* SrGeO3 [P212121], at 300 K: r2SCAN lattice thermal conductivity 1.9 W m⁻¹ K⁻¹, lattice thermal conductivity κ_pure of isotopically pure material 1.9 W m⁻¹ K⁻¹, polycrystalline lattice thermal conductivity (100 nm grain size) 1.5 W m⁻¹ K⁻¹, thermal diffusivity of the lattice 0.87 mm²/s, CV 2.13 MJ/(m³ K), heat-capacity-weighted anharmonic linewidth (% of frequency) 4.1
* NpFeRh2 [P4/mmm]: r2SCAN real permittivity ε′ at 633 nm 6.7, Im(ε) at 633 nm 21
* RbInS2 [C2/c], (001) surface, ending in S over Rb: r²SCAN+rVV10 tensile surface stress τ averaged over in-plane directions 0.2 N/m
* MgNi5Al6 [Cmmm]: r2SCAN n(Ni 3d) per atom summed over filled states 9.0, barycentre of the filled part of the Ni 3d band referenced to the Fermi energy -2.39 eV, n(Al 3p) per atom summed over filled states 2.5, barycentre of the filled part of the Al 3p band referenced to the Fermi energy -4.39 eV
* Na2Cd3(P2O7)2 [P-1]: r2SCAN elastic constant C45 9.0 GPa, elastic constant C46 -0.7 GPa, elastic constant C56 5.1 GPa
* WSi2 deposited on BP(110): r2SCAN specific interfacial energy 2.35 J/m^2
* Sr9Cu2Zn4O14 [C2/m], Li on Sr's site, site 4i at 0.19 0 0.07: HSE06 (remark: further charges may be stable) charge-state transition level (0/-) referenced to the VBM 0.79 eV, charge-state transition level (0/-) under the CBM 2.84 eV
* Ta4FeRu3 [I4/mmm]: r2SCAN d ln μ/d ln V of the magnetic moment μ 1.93, bulk modulus B 254 GPa
* Ca2YCu [P4mm]: r2SCAN n(Y 4d) per atom summed over filled states 2.4, barycentre of the filled part of the Y 4d band referenced to the Fermi energy -1.33 eV, n(Cu 3d) per atom summed over filled states 9.7, barycentre of the filled part of the Cu 3d band referenced to the Fermi energy -3.02 eV
* Mg6InSn [P-6m2]: r2SCAN incompressibility 46 GPa
* La2Pt4Ge3Si [P-4m2]: r2SCAN plasma frequency ωp 4.49 eV, √⟨v_F²⟩ 5.32 ×10⁵ m/s, product of resistivity and mean free path 13.9 ×10⁻¹⁶ Ω m², ωp,min 2.52 eV, maximum plasma frequency 5.20 eV, product of bulk resistivity and mean free path (ρ0λ) along the optimal axis 10.5 ×10⁻¹⁶ Ω m²
* Pr2ZnPdO6 [P21/c]: r2SCAN shortest Pd–O bond length 2.01 Å, shortest Zn–O bond length 2.05 Å, shortest Pr–O bond length 2.39 Å